Calculated properties

W₃MoSe₄S₄ in P3m1, No. 156 by r2SCAN+rVV10 -> heat of formation -0.8 eV per atom
K₀.₅Na₀.₅TaO₃/Ba₀.₅Ca₀.₅Zr₀.₂₅Ti₀.₇₅O₃ heterojunction, (001) orientation, at the in-plane lattice constant of K₀.₅Na₀.₅TaO₃ by a dielectric-dependent hybrid with spin–orbit coupling (remark: this method failed a lab check: barrier for electrons) -> band offset CBM(second layer) − CBM(first layer) -0.099 eV